First-principles data

YSI in #59, isolated sheet, N = 2 layers | rVV10 | cleavage energy 0.27 J/m^2
KC2N5H4O6 in P1, sheet, 2 layers | HSE06+D3 | cleavage energy 0.54 J/m^2
Pt$_{3}$Zr$_{2}$Se$_{10}$ in #12, isolated sheet, N = 2 layers | r2SCAN+D3(BJ) | cleavage energy 0.41 J/m^2
In2Te5 in C2/m, sheet, 1 layer | r2SCAN+D3(BJ)-ATM | cleavage energy 0.26 J/m^2
VMg$_{2}$I$_{6}$ in #12, isolated sheet, 1 monolayer | rVV10 | cleavage energy 0.26 J/m^2
HfTaSe2Te2 in C2/m, sheet, 2 layers | r2SCAN+D3(BJ)-ATM | cleavage energy 0.32 J/m^2
GeAs$_{2}$ in #55, isolated sheet, N = 2 layers | rVV10 | cleavage energy 0.46 J/m^2
PtSnVS$_{6}$ in #8, isolated sheet, N = 2 layers | rVV10 | cleavage energy 0.45 J/m^2
Ag$_{2}$TeI$_{6}$ in #162, isolated sheet, 1 monolayer | PET-OMat-S+D3(BJ) (machine-learned potential) | cleavage energy 0.22 J/m^2
Fe$_{3}$GeTe$_{2}$ in #194, isolated sheet, N = 2 layers | r2SCAN+D3(BJ) | cleavage energy 0.46 J/m^2
BiSBr in #11, isolated sheet, N = 3 layers | r2SCAN+D3(BJ) | cleavage energy 0.24 J/m^2
Sn$_{3}$TaS$_{4}$Se$_{4}$ in #6, isolated sheet, 1 monolayer | rVV10 | cleavage energy 0.36 J/m^2
Pt4S2Se3Te3 in Cm, sheet, 1 layer | rVV10 | cleavage energy 0.61 J/m^2
ordered PtSe$_{1.5}$Te$_{0.5}$ in #12, isolated sheet, 1 monolayer | rVV10 | cleavage energy 0.52 J/m^2
ZrSeHI in R3m, sheet, 2 layers | r2SCAN+D3(BJ) | cleavage energy 0.53 J/m^2
Re$_{2}$NiO$_{8}$ in #164, isolated sheet, N = 2 layers | rVV10 | cleavage energy 0.48 J/m^2
GeAsSe in #12, isolated sheet, 1 monolayer | rVV10 | cleavage energy 0.44 J/m^2
SnTeS$_{4}$ in #10, isolated sheet, N = 2 layers | rVV10 | cleavage energy 0.38 J/m^2
Cd$_{2}$MgCl$_{6}$ in #12, isolated sheet, N = 2 layers | r2SCAN+D3(BJ) | cleavage energy 0.20 J/m^2
AgP$_{2}$F$_{12}$ in #2, isolated sheet, 1 monolayer | vdW-DF-cx | cleavage energy 0.36 J/m^2
GaCl in #12, isolated sheet, N = 3 layers | r2SCAN+D3(BJ) | cleavage energy 0.20 J/m^2
Sn$_{3}$V$_{2}$S$_{10}$ in #12, isolated sheet, N = 2 layers | rVV10 | cleavage energy 0.41 J/m^2
Mo$_{3}$S$_{2}$Se$_{4}$ in #8, isolated sheet, N = 2 layers | rVV10 | cleavage energy 0.50 J/m^2
Hf$_{3}$S$_{2}$SeTe$_{3}$ in #157, isolated sheet, 1 monolayer | optB88-vdW | cleavage energy 0.39 J/m^2